Ag3Cu3Pt2 [R-3m, rhombohedral], superlattice, 1/1 stacking | PET-OMat-S (machine-learned potential) | bulk modulus B0 139 GPa
SnAl3La2 [Pmm2, orthorhombic] | r2SCAN meta-GGA | ħω_p 3.31 eV | vF,rms 5.20 ×10⁵ m/s | ρ0λ product 24.5 ×10⁻¹⁶ Ω m² | minimum plasma frequency 2.88 eV | maximum plasma energy ħω_p 3.62 eV | ρ0λ along the best axis 20.7 ×10⁻¹⁶ Ω m²
GdKTe2 [R-3m, rhombohedral] | r²SCAN+rVV10 | absolute local spin moment on Gd including SOC 7.00 Bohr magnetons
Ta2Se/1L PdS2 contact | r²SCAN+rVV10 with HSE06 band edges (remark: this method failed a lab check: a barrier's change between two contacts, against spectra) | electron Schottky barrier 0.391 eV | hole Schottky barrier 1.85 eV